DFT-r2SCAN predicts that rhombohedral Zn4La3CaTe2 [R-3m] has a unit cell volume (hexagonal axes, Z = 3) of 824.7 Å³.